Calculated properties

Cr2AlC MAX phase in P63/mmc by r2SCAN → mass per unit volume 5.27 g/cm^3, energy relative to competing phases -7 meV per atom, cohesive energy of the solid 4.68 eV per atom, Fermi-level density of states 0.43 per eV per atom [lab value: density = 5.21 g/cm³ (ceramic)]